formula & symmetry & case & functional & remark & γ_surf [J m⁻²] \\
\hline
Ag₅PO₄Te(101) surface & P4/nmm & terminated by 2 O over O & DFT-r2SCAN & - & 0.3 \\
Ti₃P(231) surface & I4̄ & - & DFT-r2SCAN & - & 2.2 \\
TaTi₄Ge₃(101) surface & I4/mcm & - & DFT-r2SCAN & - & 1.9 \\
Tc₂TiSb(100) surface & Fm3̄m & - & DFT-PBEsol & - & 2.4 \\
CuLaGe₂(001) surface & Cmcm & terminated by CuLaGe2 over CuLaGe2 & DFT-r2SCAN & - & 1.0 \\
Bi₆Y₁₇LaO₃₆(001) surface & P1 & - & DFT-r2SCAN & may be polar & 1.1 \\
rhombohedral perovskite cesium germanium bromide(101̄4) surface & - & - & r2SCAN+rVV10 & - & 0.2 \\
Sn₃CuAu₂(112̄0) surface & P6₃22 & 11.1 Å film & HISS & doubtful: it includes the strain energy of another functional's geometry & 0.7 \\
Ga₂Pt₄Ca(100) surface & P4₂/mnm & - & DFT-r2SCAN & - & 1.5 \\
Zr2P & P-62m & (21-30) surface & DFT-r2SCAN & - & 1.7 \\
W₈C₇(213̄0) surface & P6̄m2 & - & DFT-r2SCAN & - & 3.5 \\
In₂RbAs₂(201) surface & C2/m & - & r2SCAN+rVV10 & - & 0.3 \\
Ti₃BO(031) surface & Pmn2₁ & - & DFT-r2SCAN & - & 2.5 \\
ScTi9N9 & P-1 & (110) surface & DFT-r2SCAN & - & 1.6 \\
Li₅BO₄(100) surface & Pbca & - & DFT-r2SCAN & - & 1.0 \\
silver nickelate(001) surface & Pmmn & - & DFT-r2SCAN & - & 0.5 \\
Sn₂Ag₂Sr(101) surface & I4/mmm & terminated by half a plane of Sr over Ag & DFT-r2SCAN & - & 0.7 \\
Fe₈Si(210) surface & I4/mmm & - & DFT-r2SCAN & - & 2.4 \\
cubic potassium tantalate(310) surface & - & - & DFT-PBEsol & - & 1.1 \\
Al₈Si(101) surface & I4/mmm & 3.6 Å film & PET-OMat-S (machine-learned potential) & - & 1.0 \\
Mg₂TiO₅B(100) surface & Pbam & terminated by half a plane of Mg over 2 O, O, 2 O, B, Ti, Ti, B, 2 O, O, 2 O, 4 Mg and 2 O & r2SCAN+U & - & 2.0 \\
Fe2RhGe & F-43m & (211) surface & DFT-r2SCAN & - & 1.9 \\
Cu₃Mn(101) surface & I4/mmm & terminated by half a plane of Cu over Cu and Mn & DFT-r2SCAN & - & 1.9 \\
cadmium selenide(112̄0) surface & P6₃mc & - & DFT-r2SCAN & - & 0.4 \\